First-principles data

Crystal & Theory & Remark & Result \\
\hline
amorphous 84.3HfO$_2$·8.1Y$_2$O$_3$·7.6ZrO$_2$ & r²SCAN+rVV10 & a learned potential made the glass & phonon heat capacity C$_v$(100 K) in the harmonic approximation 0.125 J/g·K; phonon heat capacity C$_v$(150 K) in the harmonic approximation 0.186 J/g·K; phonon heat capacity C$_v$(200 K) in the harmonic approximation 0.233 J/g·K; phonon heat capacity C$_v$(250 K) in the harmonic approximation 0.269 J/g·K; phonon heat capacity C$_v$(300 K) in the harmonic approximation 0.294 J/g·K; phonon heat capacity C$_v$(400 K) in the harmonic approximation 0.327 J/g·K \\
a-Ge$_{25}$Te$_{75}$ & r²SCAN+rVV10 & a learned potential made the glass & phonon heat capacity C$_v$(500 K) in the harmonic approximation 0.217 J/g·K; phonon heat capacity C$_v$(600 K) in the harmonic approximation 0.218 J/g·K \\
amorphous 66.7SiO$_2$·16.7B$_2$O$_3$·16.7Na$_2$O & r²SCAN+rVV10 & a learned potential made the glass; the cells have voids & phonon heat capacity C$_v$(500 K) in the harmonic approximation 1.05 J/g·K; phonon heat capacity C$_v$(600 K) in the harmonic approximation 1.12 J/g·K \\
amorphous Sb37Ge31Se32 & r²SCAN+rVV10 & a learned potential made the glass & phonon heat capacity C$_v$(100 K) in the harmonic approximation 0.198 J/g·K; phonon heat capacity C$_v$(150 K) in the harmonic approximation 0.231 J/g·K; phonon heat capacity C$_v$(200 K) in the harmonic approximation 0.246 J/g·K; phonon heat capacity C$_v$(250 K) in the harmonic approximation 0.253 J/g·K; phonon heat capacity C$_v$(300 K) in the harmonic approximation 0.258 J/g·K; phonon heat capacity C$_v$(400 K) in the harmonic approximation 0.262 J/g·K \\
amorphous Fe65Hf20Co9Si6 & r2SCAN & a learned potential made the glass & phonon heat capacity C$_v$(500 K) in the harmonic approximation 0.305 J/g·K; phonon heat capacity C$_v$(600 K) in the harmonic approximation 0.308 J/g·K \\
amorphous B38C31N20H11 at 3.148 g/cm³ & r²SCAN+rVV10 & a learned potential made the glass; the glass is under strong stress & phonon heat capacity C$_v$(500 K) in the harmonic approximation 1.36 J/g·K; phonon heat capacity C$_v$(600 K) in the harmonic approximation 1.56 J/g·K \\
amorphous 81.8SnO$_2$·10.5In$_2$O$_3$·7.7SiO$_2$ & r²SCAN+rVV10 & a learned potential made the glass & phonon heat capacity C$_v$(100 K) in the harmonic approximation 0.160 J/g·K; phonon heat capacity C$_v$(150 K) in the harmonic approximation 0.238 J/g·K; phonon heat capacity C$_v$(200 K) in the harmonic approximation 0.300 J/g·K; phonon heat capacity C$_v$(250 K) in the harmonic approximation 0.346 J/g·K; phonon heat capacity C$_v$(300 K) in the harmonic approximation 0.381 J/g·K; phonon heat capacity C$_v$(400 K) in the harmonic approximation 0.426 J/g·K \\
a-Ge$_{32}$Te$_{68}$ & r²SCAN+rVV10 & a learned potential made the glass & phonon heat capacity C$_v$(500 K) in the harmonic approximation 0.224 J/g·K; phonon heat capacity C$_v$(600 K) in the harmonic approximation 0.225 J/g·K \\
amorphous Ge21Sb13Te66 & r²SCAN+rVV10 & a learned potential made the glass & phonon heat capacity C$_v$(100 K) in the harmonic approximation 0.176 J/g·K; phonon heat capacity C$_v$(150 K) in the harmonic approximation 0.196 J/g·K; phonon heat capacity C$_v$(200 K) in the harmonic approximation 0.204 J/g·K; phonon heat capacity C$_v$(250 K) in the harmonic approximation 0.208 J/g·K; phonon heat capacity C$_v$(300 K) in the harmonic approximation 0.211 J/g·K; phonon heat capacity C$_v$(400 K) in the harmonic approximation 0.213 J/g·K \\
amorphous 67.5HfO$_2$·32.5La$_2$O$_3$ & r²SCAN+rVV10 & a learned potential made the glass & phonon heat capacity C$_v$(100 K) in the harmonic approximation 0.140 J/g·K; phonon heat capacity C$_v$(150 K) in the harmonic approximation 0.199 J/g·K; phonon heat capacity C$_v$(200 K) in the harmonic approximation 0.243 J/g·K; phonon heat capacity C$_v$(250 K) in the harmonic approximation 0.274 J/g·K; phonon heat capacity C$_v$(300 K) in the harmonic approximation 0.295 J/g·K; phonon heat capacity C$_v$(400 K) in the harmonic approximation 0.322 J/g·K \\
amorphous Ga20S44Se36 & r²SCAN+rVV10 & a learned potential made the glass & phonon heat capacity C$_v$(100 K) in the harmonic approximation 0.262 J/g·K; phonon heat capacity C$_v$(150 K) in the harmonic approximation 0.328 J/g·K; phonon heat capacity C$_v$(200 K) in the harmonic approximation 0.367 J/g·K; phonon heat capacity C$_v$(250 K) in the harmonic approximation 0.389 J/g·K; phonon heat capacity C$_v$(300 K) in the harmonic approximation 0.404 J/g·K; phonon heat capacity C$_v$(400 K) in the harmonic approximation 0.419 J/g·K \\
amorphous Zr77P23 & r2SCAN & a learned potential made the glass & phonon heat capacity C$_v$(500 K) in the harmonic approximation 0.314 J/g·K; phonon heat capacity C$_v$(600 K) in the harmonic approximation 0.317 J/g·K \\
amorphous Zr50Ti33Bi17 oxide & r²SCAN+rVV10 & a learned potential made the glass & phonon heat capacity C$_v$(100 K) in the harmonic approximation 0.173 J/g·K; phonon heat capacity C$_v$(150 K) in the harmonic approximation 0.267 J/g·K; phonon heat capacity C$_v$(200 K) in the harmonic approximation 0.339 J/g·K; phonon heat capacity C$_v$(250 K) in the harmonic approximation 0.392 J/g·K; phonon heat capacity C$_v$(300 K) in the harmonic approximation 0.431 J/g·K; phonon heat capacity C$_v$(400 K) in the harmonic approximation 0.479 J/g·K \\
a-B$_{68}$C$_{32}$ (1.972 g/cm3) & r²SCAN+rVV10 & a learned potential made the glass & phonon heat capacity C$_v$(500 K) in the harmonic approximation 1.61 J/g·K; phonon heat capacity C$_v$(600 K) in the harmonic approximation 1.76 J/g·K \\
a-Ge$_{25}$Sb$_{20}$Te$_{55}$ & r²SCAN+rVV10 & a learned potential made the glass & phonon heat capacity C$_v$(500 K) in the harmonic approximation 0.219 J/g·K; phonon heat capacity C$_v$(600 K) in the harmonic approximation 0.220 J/g·K \\
amorphous 65.9SiO$_2$·13.6B$_2$O$_3$·20.5GeO$_2$ & r²SCAN+rVV10 & a learned potential made the glass; the cells have voids & phonon heat capacity C$_v$(100 K) in the harmonic approximation 0.263 J/g·K; phonon heat capacity C$_v$(150 K) in the harmonic approximation 0.397 J/g·K; phonon heat capacity C$_v$(200 K) in the harmonic approximation 0.510 J/g·K; phonon heat capacity C$_v$(250 K) in the harmonic approximation 0.605 J/g·K; phonon heat capacity C$_v$(300 K) in the harmonic approximation 0.686 J/g·K; phonon heat capacity C$_v$(400 K) in the harmonic approximation 0.812 J/g·K \\
amorphous Co47Fe30P23 & r2SCAN & a learned potential made the glass & phonon heat capacity C$_v$(500 K) in the harmonic approximation 0.465 J/g·K; phonon heat capacity C$_v$(600 K) in the harmonic approximation 0.470 J/g·K \\
a-Al$_{0.77}$La$_{0.23}$O$_{1.018}$N$_{0.321}$ & r²SCAN+rVV10 & a learned potential made the glass & phonon heat capacity C$_v$(100 K) in the harmonic approximation 0.192 J/g·K; phonon heat capacity C$_v$(150 K) in the harmonic approximation 0.307 J/g·K; phonon heat capacity C$_v$(200 K) in the harmonic approximation 0.404 J/g·K; phonon heat capacity C$_v$(250 K) in the harmonic approximation 0.482 J/g·K; phonon heat capacity C$_v$(300 K) in the harmonic approximation 0.544 J/g·K; phonon heat capacity C$_v$(400 K) in the harmonic approximation 0.627 J/g·K \\
amorphous 67ZrO$_2$·25HfO$_2$·8SiO$_2$ & r²SCAN+rVV10 & a learned potential made the glass & phonon heat capacity C$_v$(100 K) in the harmonic approximation 0.152 J/g·K; phonon heat capacity C$_v$(150 K) in the harmonic approximation 0.240 J/g·K; phonon heat capacity C$_v$(200 K) in the harmonic approximation 0.309 J/g·K; phonon heat capacity C$_v$(250 K) in the harmonic approximation 0.360 J/g·K; phonon heat capacity C$_v$(300 K) in the harmonic approximation 0.398 J/g·K; phonon heat capacity C$_v$(400 K) in the harmonic approximation 0.446 J/g·K \\
amorphous 61La$_2$O$_3$·39Y$_2$O$_3$ & r²SCAN+rVV10 & a learned potential made the glass & phonon heat capacity C$_v$(500 K) in the harmonic approximation 0.408 J/g·K; phonon heat capacity C$_v$(600 K) in the harmonic approximation 0.416 J/g·K \\
Fe$_{60}$Ni$_{12}$B$_{28}$ amorphous alloy & r2SCAN & a learned potential made the glass & phonon heat capacity C$_v$(500 K) in the harmonic approximation 0.531 J/g·K; phonon heat capacity C$_v$(600 K) in the harmonic approximation 0.543 J/g·K \\
a-Si$_{0.79}$B$_{0.21}$O$_{1.286}$N$_{0.406}$ & r²SCAN+rVV10 & a learned potential made the glass; the cells have voids & phonon heat capacity C$_v$(500 K) in the harmonic approximation 1.01 J/g·K; phonon heat capacity C$_v$(600 K) in the harmonic approximation 1.08 J/g·K \\
a-Zr$_{0.57}$Al$_{0.27}$Y$_{0.16}$O$_{1.53}$N$_{0.17}$ & r²SCAN+rVV10 & a learned potential made the glass & phonon heat capacity C$_v$(500 K) in the harmonic approximation 0.592 J/g·K; phonon heat capacity C$_v$(600 K) in the harmonic approximation 0.613 J/g·K \\
amorphous 35.1Al$_2$O$_3$·64.9HfO$_2$ & r²SCAN+rVV10 & a learned potential made the glass & phonon heat capacity C$_v$(100 K) in the harmonic approximation 0.134 J/g·K; phonon heat capacity C$_v$(150 K) in the harmonic approximation 0.214 J/g·K; phonon heat capacity C$_v$(200 K) in the harmonic approximation 0.282 J/g·K; phonon heat capacity C$_v$(250 K) in the harmonic approximation 0.335 J/g·K; phonon heat capacity C$_v$(300 K) in the harmonic approximation 0.376 J/g·K; phonon heat capacity C$_v$(400 K) in the harmonic approximation 0.431 J/g·K \\